Fr2PtF6 (space group Fm-3m) by MN12-SX => computed smallest direct gap 5.509 eV, median energy of the optical transitions 15.12 eV
CaAt2 (space group #164) by r2SCAN+rVV10 => hole mass (in the ab plane) 1.5 m_e, hole mass (along c) 0.37 m_e